DFT results

Calculations on PtSO4 (No. 23) with r²SCAN + SOC yield a valence spin splitting of 19 meV, a valence spin splitting coefficient α of 0.10 eV Å, a conduction spin splitting of 9 meV and a conduction spin splitting coefficient α of 0.16 eV Å.
With r²SCAN+rVV10, we obtain for antiperovskite Ca3SnO (No. 221) a formation energy of -1.8 eV/atom.
Calculations on FePd3Cu (No. 63) with DFT-PBEsol yield a bulk modulus of 194 GPa.
With r²SCAN with HSE06 band edges, we obtain for a fluorine self-interstitial (F_i) in Cs2ZrF6 (No. 164) (in the growth that favours it most) a formation energy with Fermi level in mid gap of -0.12 eV.